Computed values

compound & space group & system & method & remark & result \\
\hline
AlPrBaSe4 & P21/m & - & r2SCAN+rVV10 & - & conduction-band effective mass 0.58 mₑ \\
CoRb2Br4 & Pnma & - & r2SCAN+U+rVV10 & - & formation energy relative to the convex hull 0.0 meV atom⁻¹; crystal density 3.83 g/cm^3 \\
AuRb2Br3Cl & Amm2 & - & MACE-MPA-0 (machine-learned potential) & - & cell volume per atom 39.3 Å³ per atom \\
InRu2Cr & R-3m & - & PBEsol & not the ground state & DOS near EF (about ±0.4 eV) 1.015 states/eV per atom; largest local spin magnetic moment μ_spin 1.618 Bohr magnetons \\
Y10Si3Sb3 & P-62m & - & r2SCAN & - & unscreened Drude plasma energy 2.31 eV; minimum Drude plasma frequency over polarization directions 2.16 eV; lowest-energy plasmon 14.39 eV; absorptance averaged over the solar spectrum in the opaque limit 55 %; light transmittance τv of a 10 nm layer 35 %; width of the hyperbolic region 0.00 eV \\
VNb2O6 & P42/mnm & - & r2SCAN & - & formation energy -2.82 eV/atom \\
Mo2O3F & Cmcm & - & r2SCAN+U & - & Drude plasma frequency 1.22 eV; vF,rms 2.84 ×10⁵ m/s; interconnect figure of merit ρλ 103 ×10⁻¹⁶ Ω m²; minimum plasma frequency 0.62 eV; Drude plasma energy (maximum over directions) 1.77 eV; ρ0λ along the best axis 57.7 ×10⁻¹⁶ Ω m² \\
copper(II) hexafluorozirconate & C2/m & - & HSE06 & - & magnitude of the largest Cu magnetic moment within atomic spheres 0.85 Bohr magnetons \\
NiTiZr4 & P4/mcc & - & r2SCAN & - & worst-axis ρ0λ 22.8 ×10⁻¹⁶ Ω m²; current spin polarization 6 % \\
SnNi5P & P4/mmm & - & SevenNet-l3i5 (machine-learned potential) & - & Voigt–Reuss–Hill shear modulus 57.18 GPa; VRH-averaged elastic modulus E 155.1 GPa; C11 247.2 GPa; C12 151.3 GPa; C13 144.5 GPa; C33 242.6 GPa \\
zircon-type scandium vanadate & I41/amd & O interstitial & r2SCAN with HSE06 band edges & - & (+1/+2) charge transition level above the VBM 0.20 eV; (+1/+2) charge transition level below the CBM 3.96 eV; (0/+1) charge transition level above the VBM 1.02 eV; (0/+1) charge transition level below the CBM 3.14 eV; (-2/0) charge transition level above the VBM 2.82 eV; (-2/0) charge transition level below the CBM 1.35 eV \\
a-La0.4O0.6 & - & H interstitial defect & HSE06 & this method missed its lab check; a learned potential made the glass & spread (1σ) across sites of the vertical defect level above Ev for charge 0 to +1 0.22 eV; spread (1σ) across sites of the vertical defect level above Ev for charge -1 to 0 0.13 eV \\
RbPuO4 & P21/c & - & r2SCAN+U & - & net spin moment 0.00 μB/atom \\
PdNi2Ta & I4/mmm & - & r2SCAN & - & Ni–Pd nearest-neighbor distance 2.64 Å; Ta–Ni nearest-neighbor distance 2.64 Å \\
HfTa2N4 & Cmcm & - & r2SCAN & - & imaginary part of the interband dielectric function at 3 eV 3.5; imaginary part of the interband dielectric function at 5 eV 7.9 \\
I4/mmm CaO2(001) on I4/mcm RbN3(101), fit 2 & - & - & r2SCAN+rVV10 with HSE06 band edges & - & valence-band edge of CaO2 above that of RbN3 -0.252 eV; conduction-band edge of CaO2 above that of RbN3 -0.701 eV \\